DFT results

1. Cu₄CrSe₄ (I-42m): DFT (r2SCAN) unit cell volume (18 atoms) 349.6 Å³
2. NiGeSbO₆ (P-31c): r²SCAN+U unit cell volume 190.1 Å³, number of formula units Z 2